compound & symmetry & functional & result \\
\hline
Pt2 Sn2 Y1 & I4/mmm, no. 139 & PBE & volume of the unit cell (Z = 2) 228.5 Å³ \\
CsCuO2 & Cmcm & r2SCAN & volume of the unit cell 373.4 Å³; number of atoms in the cell 16 \\
α-Sn & Fd-3m, no. 227 & GFN1-xTB (tight binding) & volume of the unit cell (8 atoms) 275.5 Å³ \\
Fe2 Ni1 & I4/mmm, no. 139 & r2SCAN & volume of the unit cell (6 atoms) 68.70 Å³ \\
Lu4Hf2C4O & P-3m1 & r2SCAN & volume of the unit cell 165.3 Å³; number of atoms in the cell 11; volume per atom 15.03 Å³ \\
Pb4Cd2Se5Te & P-3m1 & vdW-DF3-opt2 & volume of the unit cell 334.3 Å³; number of formula units Z 1; volume per atom 27.86 Å³ \\
Cu1 Pd1 V3 & I4mm, no. 107 & r2SCAN+SOC & volume of the unit cell (10 atoms) 131.8 Å³ \\
Co1 Nb1 Si2 Ti1 & C2/m, no. 12 & HSE06 & volume of the unit cell (Z = 4) 273.2 Å³ \\
Na2CaSiO4 & I-42m & SevenNet-0 (machine-learned potential) & volume of the unit cell (Z = 2) 208.4 Å³; volume per atom 13.03 Å³ \\
Ga2B2P3Sb & R3m & BLYP & volume of the unit cell (hexagonal axes) 458.9 Å³; number of formula units Z 3 \\
Nb9 Se1 & P4/mmm, no. 123 & r2SCAN+rVV10 & volume of the unit cell (Z = 1) 177.2 Å³; volume per atom 17.72 Å³ \\
Al8 As1 Bi2 P5 & Pm, no. 6 & MACE-MPA-0 (machine-learned potential) & volume of the unit cell (16 atoms) 374.4 Å³ \\
Br8 Cd1 Co2 Tl1 & P-1, no. 2 & r2SCAN+U+rVV10 & volume of the unit cell 352.4 Å³; number of atoms in the cell 12 \\
Fe15 Mn2 Sm2 & R-3m, no. 166 & r2SCAN & volume of the unit cell (hexagonal axes) 809.4 Å³; number of formula units Z 3 \\
F1 N1 Sr2 & Fd-3m, no. 227 & HSE06 & volume of the unit cell 1212 Å³; number of atoms in the cell 64 \\
Ga3 Ni1 & Cmcm, no. 63 & r2SCAN & volume of the unit cell 247.4 Å³; number of formula units Z 4 \\